formula  symmetry  method  result
Y-Ag-Zn-Ga compound YAgZnGa2  I-4m2  r2SCAN  electrons per atom (filled shells, Y 4d) 2.1; band centre from the Fermi level (filled shells, Y 4d) -2.14 eV; electrons per atom (filled shells, Ag 4d) 9.7; band centre from the Fermi level (filled shells, Ag 4d) -5.39 eV; electrons per atom (filled shells, Zn 3d) 9.9; band centre from the Fermi level (filled shells, Zn 3d) -7.48 eV
AsGeSb2Y4  P2/m  r2SCAN+rVV10  electrons per atom (filled shells, Y 4d) 2.0; electrons per atom (filled shells, Ge 4s) 1.4; band centre from the Fermi level (filled shells, Ge 4s) -7.49 eV; electrons per atom (filled shells, Ge 4p) 3.2; band centre from the Fermi level (filled shells, Ge 4p) -1.04 eV; electrons per atom (filled shells, Sb 5s) 1.5
BBa2N3Sr  P4/mmm  r2SCAN  electrons per atom (filled shells, Ba 5p) 5.9; band centre from the valence band top (filled shells, Ba 5p) -12.67 eV; electrons per atom (filled shells, B 2p) 1.5; band centre from the valence band top (filled shells, B 2p) -3.90 eV; electrons per atom (filled shells, N 2p) 4.5; band centre from the valence band top (filled shells, N 2p) -2.28 eV
Ni-Ir-Pt compound Ni2IrPt  P4/mmm  r2SCAN  electrons per atom (filled shells, Ni 3d) 8.7; band centre from the Fermi level (filled shells, Ni 3d) -2.28 eV; electrons per atom (filled shells, Ir 5d) 8.0; band centre from the Fermi level (filled shells, Ir 5d) -3.66 eV; electrons per atom (filled shells, Pt 5d) 9.0; band centre from the Fermi level (filled shells, Pt 5d) -3.77 eV
Bi4S9Sb2  C2/c  r2SCAN+rVV10  electrons per atom (filled shells, S 3p) 4.7; band centre from the valence band top (filled shells, S 3p) -2.31 eV
tetragonal F6KSb  P4_2/mcm  r2SCAN  electrons per atom (filled shells, F 2p) 5.6; band centre from the valence band top (filled shells, F 2p) -1.23 eV
potassium zinc aluminum fluoride KZnAlF6  Pnma  r2SCAN  electrons per atom (filled shells, K 3p) 6.0; band centre from the valence band top (filled shells, K 3p) -10.43 eV; electrons per atom (filled shells, Zn 3d) 10; band centre from the valence band top (filled shells, Zn 3d) -2.83 eV; electrons per atom (filled shells, Al 3p) 0.5; band centre from the valence band top (filled shells, Al 3p) -4.39 eV
As2O6TiZn  Pm  r2SCAN  electrons per atom (filled shells, Zn 3d) 9.9; band centre from the valence band top (filled shells, Zn 3d) -4.37 eV; electrons per atom (filled shells, Ti 3d) 2.0; band centre from the valence band top (filled shells, Ti 3d) -3.45 eV; electrons per atom (filled shells, As 4s) 1.4; band centre from the valence band top (filled shells, As 4s) -6.52 eV
Zr2CuAuIn2  Pm  r2SCAN  electrons per atom (filled shells, Zr 4d) 3.0; band centre from the valence band top (filled shells, Zr 4d) -1.86 eV; electrons per atom (filled shells, Cu 3d) 9.6; band centre from the valence band top (filled shells, Cu 3d) -3.55 eV; electrons per atom (filled shells, Au 5d) 9.4; band centre from the valence band top (filled shells, Au 5d) -5.43 eV
Tl2VBr4F2  I4/mmm  r2SCAN+U+rVV10  electrons per atom (filled shells, Tl 6s) 2.0; band centre from the valence band top (filled shells, Tl 6s) -3.37 eV; electrons per atom (filled shells, Tl 6p) 0.6; band centre from the valence band top (filled shells, Tl 6p) -2.30 eV; electrons per atom (filled shells, V 3d) 3.0; band centre from the valence band top (filled shells, V 3d) -3.47 eV
thallium indium gallium iodide Tl2InGaI4  P2/m  r2SCAN+rVV10  electrons per atom (filled shells, Tl 6s) 2.0; band centre from the valence band top (filled shells, Tl 6s) -5.02 eV; electrons per atom (filled shells, Tl 6p) 1.0; electrons per atom (filled shells, In 5s) 1.9; band centre from the valence band top (filled shells, In 5s) -3.13 eV; electrons per atom (filled shells, In 5p) 1.0
C22H12N2O2S  P-1  r2SCAN+rVV10  electrons per atom (filled shells, N 2p) 3.7; band centre from the valence band top (filled shells, N 2p) -4.11 eV; electrons per atom (filled shells, S 3p) 1.5; band centre from the valence band top (filled shells, S 3p) -7.80 eV
platinum boride Pt4B  P4/nmm  r2SCAN  electrons per atom (filled shells, Pt 5d) 8.9; band centre from the Fermi level (filled shells, Pt 5d) -3.64 eV; electrons per atom (filled shells, B 2p) 2.5; band centre from the Fermi level (filled shells, B 2p) -5.45 eV
Sc2Pd3  Cmcm  r2SCAN  electrons per atom (filled shells, Sc 3d) 1.7; band centre from the Fermi level (filled shells, Sc 3d) -2.42 eV; electrons per atom (filled shells, Pd 4d) 9.3; band centre from the Fermi level (filled shells, Pd 4d) -3.27 eV
sodium bismuth niobium oxide NaBi5Nb4O18  Cm  r2SCAN  electrons per atom (filled shells, Bi 6s) 1.8; band centre from the valence band top (filled shells, Bi 6s) -7.83 eV; electrons per atom (filled shells, Bi 6p) 1.3; band centre from the valence band top (filled shells, Bi 6p) -3.32 eV; electrons per atom (filled shells, Nb 4d) 2.5; band centre from the valence band top (filled shells, Nb 4d) -3.69 eV
scandium zirconium arsenide ScZr2As2  P4/mbm  r2SCAN  electrons per atom (filled shells, As 4p) 3.8; band centre from the Fermi level (filled shells, As 4p) -3.87 eV